First-principles data

Crystal; Space group; Case; Functional; Remark; Result
AgCo4Ni3; #156; -; r2SCAN; -; volume 12 Å³ per atom
KMnHfS3; #63; -; HSE06; -; theoretical energy gap for one spin direction 2.07 eV
Ca3CuIrO6; #15; (110) surface, terminated by CaO over O, from the bulk band edges; HSE06; -; surface EA 3.0 eV
In2Ga2TeS5; #8; -; r2SCAN+D3(BJ); -; volume 24 Å³ per atom
Ag6ZnIn; R-3; -; r2SCAN; -; "volume-specific absorption cross-section σ_abs/V of a small sphere in H₂O (400–700 nm) 14 μm²/μm³; volume-specific absorption cross-section σ_abs/V of a small sphere in H₂O (700–1350 nm) 2.6 μm²/μm³"
Mg3Ag4In2; P-3m1; -; r2SCAN; -; K_0 73 GPa
MgOsF6; R-3; -; r2SCAN; -; "hole effective mass m_h* in the (001) plane 13 mₑ; c-axis hole effective mass 15 mₑ"
HoTl; Pm-3m; -; r2SCAN; -; "imaginary dielectric function ε_2 (interband only) at 3 eV 10; imaginary dielectric function ε_2 (interband only) at 5 eV 6.9"
Sc2CoSi2; #127; (100) surface, 12.2 Å thick; HSE06; -; theoretical VBM–CBM gap 0.0 eV
ScMoMn4; F-43m; -; r2SCAN; -; "average QTAIM charge of Sc 1.51 e; average QTAIM charge of Mo -0.36 e; average QTAIM charge of Mn -0.29 e"
La2Ni2Zn; #71; -; r2SCAN+rVV10; -; density of states N(E) averaged over approximately E_F ± 0.2 eV 0.759 states/eV per atom
CaCuP; P63/mmc; interstitial P; r2SCAN with HSE06 band edges; further charges may be stable; "(0/1-) defect level above the top of the valence band 0.01 eV; (0/1-) defect level below the bottom of the conduction band 0.40 eV"
Ir2SnSb4Te; #58; (010) surface; r2SCAN; -; surface energy 0.9 J/m2
Ag6IrF12; #148; -; r2SCAN; -; net magnetic moment μ 0.2 μB per atom
Nb3Rh; #223; -; PET-OMAD-S (machine-learned potential); -; K_0 183 GPa
CsTlCl3; I4/m; -; r2SCAN+rVV10; -; volume 34 Å³ per atom
CmH2At; R-3m; -; r2SCAN+rVV10; -; volume 19 Å³ per atom
hexagonal CuSe; -; -; r2SCAN + SOC; The undoped crystal's own electrons and holes change the coefficient by 10 μV/K or more up to 10²¹ per cm³ at 300 K, up to 10²¹ at 600 K and up to 10²¹ at 900 K, and the second set's often at heavier doping and lower temperature too. Those values hang on the overlap, and on giving electrons and holes the same relaxation time. r2SCAN can close a real gap; "intrinsic electrical conductivity divided by the relaxation time at 300 K 220 ×10¹⁸ per Ω m s; intrinsic electrical conductivity divided by the relaxation time at 600 K 210 ×10¹⁸ per Ω m s; intrinsic electrical conductivity divided by the relaxation time at 900 K 210 ×10¹⁸ per Ω m s"
Cu3Ag3Al2; #189; -; EAM (force field); -; "G_VRH 17.71 GPa; E_VRH 49.97 GPa; elastic tensor component C11 109.2 GPa; elastic tensor component C12 90.63 GPa; elastic tensor component C13 69.48 GPa; elastic tensor component C33 172.1 GPa"
Sc3ZnO; Pm-3m; -; HSEsol; -; density of states N(E) averaged over approximately E_F ± 0.4 eV 0.339 states/eV per atom
Fm-3m NdS(100) on Cmcm BaZnOS(110), fit 2; -; -; r2SCAN+rVV10; this method failed a lab check: work of separation; work per unit area to separate the interface into two free surfaces 1.31 J/m2
RbLiSO4; #14; -; r2SCAN; -; "hole effective mass along [010] 11 mₑ; effective mass of holes at 27° to the bc-plane normal 13 mₑ; m_h* at 8° from [10−1] 37 mₑ"
Y3IrSi3; #12; -; r2SCAN; -; "stiffness coefficient c44 86.1 GPa; stiffness coefficient c55 60.7 GPa; stiffness coefficient c66 83.8 GPa; stiffness coefficient c15 -6.4 GPa; stiffness coefficient c25 -0.8 GPa; stiffness coefficient c35 3.9 GPa"
Sr3CrSbO7; #107; -; r2SCAN+U and HSE06; -; "largest thickness-shear coupling k² 1.3 %; maximum effective transverse piezoelectric stress constant of a clamped thin film 0.13 C/m²; largest piezoelectric energy harvesting (PEH) figure of merit 0.13 GPa"
Sn11C; #156; -; r2SCAN; -; density of states N(E) averaged over approximately E_F ± 0.4 eV 0.192 states/eV per atom
elpasolite Cs2NaUCl6; -; -; r2SCAN+U; -; K_0 20 GPa
LiTeO3; #146; -; r2SCAN+rVV10; -; "D_calc 5.42 g cm⁻³; decomposition energy (negative if stable) 84 meV per atom; atomisation energy per atom 4.00 eV/atom"
PdTe2; Pnma; -; r2SCAN+rVV10; -; "bandwidth of hyperbolic dispersion 0.00 eV; mean imaginary dielectric constant ε₂ due to interband transitions at wavelengths of 800 to 2500 nm 51"
PdCuGa6; #12; -; r2SCAN; -; "free-carrier plasma energy without interband screening 6.72 eV; smallest principal Drude plasma energy ħω_p 5.83 eV; lowest volume plasmon energy E_p 14.28 eV; localized surface plasmon resonance quality factor −ε_1/ε_2 at 633 nm 0.42; solar absorptance at zero transmittance 27 %; luminous transmittance of a 10 nm thick film 13 %"
NaScO2(0001)/ZnO(0001)A heterostructure, lattice match 2; -; -; r2SCAN+rVV10 with HSE06 band edges; -; "VBO (NaScO2 − ZnO) -0.693 eV; CBO (NaScO2 − ZnO) 2.57 eV"
Mg3Hf2; R-3m; -; r2SCAN; -; "V_zz(Hf) 18.1 ×10²¹ V/m²; electric field gradient asymmetry η at the hafnium nucleus 0.00; size of the Hf NMR quadrupolar coupling C_Q 1474 MHz; highest nuclear quadrupole resonance frequency of hafnium 316 MHz"
Y2ZnGe; #11; -; r2SCAN; -; "NN Zn–Ge separation 2.59 Å; NN Y–Ge separation 3.02 Å"